SrCo$_3$P$_4$O$_{14}$ (#14) by r²SCAN+U (remark: without LO-TO splitting) → top zone-centre optical mode 1211 cm^-1
AlW$_2$C (#194) by PBEsol → volume 13.1 A^3/atom
Ca$_4$As$_2$HBr (#166) by r2SCAN → bulk elastic modulus 31 GPa
ordered Ti$_3$In$_{0.5}$Al$_{0.5}$ (#187) by r2SCAN → avg. Im ε$_{inter}$ for λ from 800 to 2500 nm 48
BeZn$_3$Se$_4$ (#215) by r2SCAN → orientationally averaged static dielectric constant ε(0) 9.0, average polar optical phonon energy ħω_po 35 meV, mean phonon energy 24 meV
Fe$_4$O$_5$ (#63) by r²SCAN+U → elastic tensor component C$_{11}$ 364 GPa, elastic tensor component C$_{12}$ 140 GPa, elastic tensor component C$_{13}$ 126 GPa, elastic tensor component C$_{22}$ 290 GPa, elastic tensor component C$_{23}$ 116 GPa, elastic tensor component C$_{33}$ 293 GPa
Nb$_2$Se$_3$ (#11), neutral niobium vacancy, in the niobium-rich limit, 2e position at fractional coordinates 0.32, 0.25, 0.5 by r2SCAN → defect formation enthalpy ΔH$_f$ 1.86 eV
FeMg$_{10}$O$_{11}$ (#2) by r²SCAN+U shifted to the HSE06 gap → direct optical absorption onset E$_{onset}$ at 1 μm⁻¹ 6.01 eV, calculated absorption onset relative to the band gap 2.27 eV, direct optical absorption onset E$_{onset}$ at 10 μm⁻¹ 6.37 eV, direct contribution to the absorption coefficient at 589 nm 0.00 per μm, ideal PCE at 0.5 μm absorber thickness (direct transitions only) 0.0 %